ordered SnS1.5Te0.5 (P-3m1); SevenNet-0+D3(BJ) (machine-learned potential); volume of the unit cell (12 atoms) 286.2 Å³